First-principles data

1. quadruple perovskite Fe₄Cu₃NdO₁₂: Boltzmann equation in r2SCAN+U average frequency-normalised phonon broadening at 300 K at the r2SCAN+U level 1.5 %